Formula, Symmetry, Method, Remark, Calculated E_gap [eV], lab value
hexagonal titanium diboride, -, r2SCAN, -, 0.00, "band gap = 0 eV (a metal, no gap)"
ordered Sc₀.₂₅Ga₀.₂₅Al₀.₅N, No. 6, LDA, -, 2.96, -
Na₄CdUO₆, No. 12, HSE06, -, 3.81, -
selenium trioxide, No. 40, MN12-SX, -, 4.49, -
ErAsTe, Pnma, HSE06, 4f levels left out, 0.61, -
Bi₄SnS₇, No. 8, r2SCAN+rVV10, -, 0.53, -
Rb2MgZnP2, Ibam, HSE06, -, 1.81, -
Zr₂VW₂ReO₁₆, No. 2, G0W0 with spin-orbit coupling, -, 2.42, -